Computed values

monoclinic ZrO2, V(O)–Cl(O) / HSE06 / charge-state transition level (0/−) referenced to the VBM 5.00 eV / charge-state transition level (0/−) under the CBM 0.21 eV / charge-state transition level (−/2−) referenced to the VBM 5.14 eV / charge-state transition level (−/2−) under the CBM 0.07 eV